DFT results

Formula  Space group  Functional  K_0 [GPa]
AlSc₂YN  P4/mmm, No. 123  r²SCAN  106
Ga₂InP₂As  I4̄m2, No. 119  PET-MAD-S 1.6 (machine-learned potential)  67